## Cm6OsBr10 (#2)
r²SCAN+rVV10 results
highest spin moment in any atom-centred sphere: 6.82 Bohr magnetons

## TiVRu2 (Fm-3m)
r2SCAN results
optical absorption per unit volume of a small spherical particle in water between 400 and 700 nm: 6.2 μm²/μm³
optical absorption per unit volume of a small spherical particle in water between 700 and 1350 nm: 3.1 μm²/μm³

## La2CuInSe5 (#36)
r2SCAN results
single-crystal elastic constant C11: 122 GPa
single-crystal elastic constant C12: 52.4 GPa
single-crystal elastic constant C13: 44.7 GPa
single-crystal elastic constant C22: 126 GPa
single-crystal elastic constant C23: 47.4 GPa
single-crystal elastic constant C33: 101 GPa

## C14H26CdN2O14S2 (#2)
r²SCAN+rVV10 results
electron effective mass m*: 4.30 m_e

## Ta3Ca deposited on ZrO2
r²SCAN with HSE06 band edges results
remark: a learned potential made the glass; doubtful
hole barrier height: 4.319 eV

## amorphous Hf65Zr35 oxynitride with 39% N
r²SCAN+rVV10 results
remark: a learned potential made the glass; this method failed its lab check; its conductivities tend to be low
thermal conductivity at 600 K from Allen-Feldman theory: 0.994 W/(m·K)

## ScCo4Si2 (#136)
r2SCAN results
closest Co–Si contact distance: 2.30 Å
closest Sc–Si contact distance: 2.75 Å

## SrLaFeO4 (#107)
r²SCAN+U and HSE06 results
high-frequency relative permittivity: 4.58
ε_ion: 32.8
index of refraction: 2.14
optical anisotropy Δn: 0.004
below-bandgap Fresnel reflectance: 0.132
optical polarizability: 12.4 Å³ per formula unit

## Mg3CdTe4 (P-4m2), Co on Mg's site, site 2f at 0.5 0.5 0.25
r²SCAN+rVV10 with HSE06 band edges results
emission linewidth at 300 K for hole capture by the -1 charge state: 0.24 eV

## La3CuSnSe7 (#173), conduction electrons
r²SCAN + SOC results
absolute Seebeck coefficient S(T = 300 K) at doping level N = 1e+18 cm⁻³: -524 μV K⁻¹
absolute Seebeck coefficient S(T = 300 K) at doping level N = 1e+19 cm⁻³: -328 μV K⁻¹
absolute Seebeck coefficient S(T = 300 K) at doping level N = 1e+20 cm⁻³: -154 μV K⁻¹
absolute Seebeck coefficient S(T = 300 K) at doping level N = 1e+21 cm⁻³: -31 μV K⁻¹

## Ga2HfBr6 (P-31m)
r²SCAN+rVV10 results
formation energy per atom: -1.1 eV/atom

## (001) CaSn2Sb2 surface (#63)
r²SCAN+rVV10 results
γ_surf: 0.5 J m-2